Calculated properties

* film of ZrSi$_2$(021) on Bi$_2$Se$_3$(0001): r²SCAN+rVV10 shortest distance across 2.31 Å, interface dipole -0.00181 eV
* monoclinic WO3 (P21/c), +1.5% biaxial strain in the (010) plane, other dimensions held: DD-RSH-CAM+SOC theoretical band gap 3.2 eV; vs measured: WO3 (P21/c): band gap = 2.6 eV (n-type)
* rock-salt YBi (Fm-3m): PBEsol with spin–orbit coupling root mean square Fermi speed 0.67 ×10⁶ m/s, states of both spins at Fermi level 0.19 per eV per atom, electron phonon coupling lambda 0.14, transport electron phonon coupling 0.15, phonon energy below which half of the transport coupling lies 17 meV, phonon energy below which half of the resistivity at 77 K lies 11 meV
* trigonal GeSiAsP (P3m1, No. 156): r²SCAN+rVV10 and r²SCAN hole Frohlich coupling 0.074, hole polaron binding 3.5 meV, hole polaron mass 0.33 m_e, mean longitudinal polar phonon 48 meV
* amorphous Si$_{0.77}$Y$_{0.23}$O$_x$N$_y$ (N/(N+O) = 0.37): r²SCAN (remark: a learned potential made the glass) formation energy -2.350 eV/atom
* La6CoPdPt2 (R3): r²SCAN electrons outside the atoms per formula unit 0.05
* tetragonal MgCdSi$_2$As$_4$ (I$\bar{4}$, No. 82), missing As atom (V$_{As}$): HSE06 transition level above valence band (+3/+2) 0.13 eV, transition level below conduction band (+3/+2) 1.75 eV, transition level above valence band (+2/+1) 0.18 eV, transition level below conduction band (+2/+1) 1.71 eV, transition level above valence band (+1/0) 0.71 eV, transition level below conduction band (+1/0) 1.18 eV
* hexagonal BaPdSb (P$\bar{6}$m2, No. 187): r²SCAN+rVV10 interband ε2 (3 eV) 3.5, interband ε2 (5 eV) 6.4
* tetragonal RaCaGe (P4/nmm, No. 129): r²SCAN electrons per atom (filled shells, Ge 4s) 1.7, band centre from the valence band top (filled shells, Ge 4s) -7.07 eV, electrons per atom (filled shells, Ge 4p) 4.4, band centre from the valence band top (filled shells, Ge 4p) -0.82 eV
* orthorhombic Ba$_2$Pd$_3$P (Pmm2, No. 25): HSE06 theoretical band gap 0.0 eV
* monoclinic MnGa$_2$AlS$_6$ (C2/c, No. 15): r²SCAN formation energy -0.9 eV/atom
* Mn2VF6 (P42/mnm): r²SCAN+U nearest neighbours (V–F) 2.08 Å, nearest neighbours (Mn–F) 2.11 Å
* tetragonal Gd$_2$O$_2$Te (I4/mmm, No. 139): r²SCAN mean on site force constant (Gd) 192 N/m, mean on site force constant (O) 169 N/m, mean on site force constant (Te) 59 N/m
* RaHCl (P4/nmm): r²SCAN+rVV10 shifted to the HSE06 gap refractive index at long wavelengths 1.84, electronic permittivity 3.38, refractive index at 589 nm 1.87, birefringence at long wavelengths 0.006, birefringence at 589 nm 0.005, Abbe number 35
* monoclinic Ba$_3$Sr$_2$SnS$_6$ (C2, No. 5): r²SCAN+rVV10+SOC theoretical band gap 2.1 eV
* orthorhombic RbNdMnTe$_3$ (Cmcm, No. 63): HSE06 (remark: 4f levels left out) theoretical least direct gap 2.22 eV, theoretical band gap with spin-orbit coupling 1.88 eV